Simulation summary

With r2SCAN+rVV10, we obtain for O5TiW (P42/mnm, tetragonal) a volume of 11 Å³/atom. With DFT (r2SCAN), we obtain for AgO6TeTi (C2/c, monoclinic) an energy above the hull (EAH) of 28 meV/atom, a cohesive energy of the solid of 4.55 eV per atom, a mass per unit volume of 5.64 g/cc and a formation energy with SOC of -1.556 eV per atom.